[DFT (r2SCAN)] AlInP2 (I-42d, No. 122) (remark: signs depend on the cell's orientation): lattice-mediated part of the Pockels coefficient r63 = 0.25 pm/V, lattice-mediated part of the Pockels coefficient r41 = 0.42 pm/V
[r²SCAN and r²SCAN+rVV10] CdIn4P4Se (R3m) (remark: signs depend on the cell's orientation): lattice-mediated part of the Pockels coefficient r33 = 0.85 pm/V, lattice-mediated part of the Pockels coefficient r22 = -0.58 pm/V, lattice-mediated part of the Pockels coefficient r51 = -0.28 pm/V, lattice-mediated part of the Pockels coefficient r13 = -0.34 pm/V